DFT results

LDA gives wurtzite GaN (P63mc) a volume of the conventional unit cell of 45.98 Å³ and a number of atoms in the cell of 4.
r2SCAN+U predicts that Ti19V4O48 (Cm) has a unit cell volume (142 atoms) of 1497 Å³.
r2SCAN gives NaRb3H4 (C2, monoclinic) a unit cell volume of 752.9 Å³ and a number of formula units Z of 4.
PET-OMAD-S (machine-learned potential) gives CaMg2La (Fm-3m, cubic) a volume of the unit cell of 481.3 Å³ and a number of formula units Z of 4.
r2SCAN+U predicts that Ni6SiO8 (Fm-3m) has a cell volume (60 atoms) of 568.2 Å³.
PET-OMat-S (machine-learned potential) predicts that Cs4PdPtNi2H12 (C2/m, monoclinic) has a volume of the unit cell (40 atoms) of 693.1 Å³.
r2SCAN gives zirconium(IV) nitride (I-43d, cubic) a conventional cell volume of 444.5 Å³ and a number of formula units Z of 4.
r2SCAN gives Sc2Zr3N4 (Immm, orthorhombic) a volume of the unit cell of 236.5 Å³ and a number of atoms in the cell of 18.